formula; symmetry; functional; computed least direct gap [eV]
silver cadmium gallium sulfide (AgCdGaS₃); No. 8; DFT-HSE06; 1.56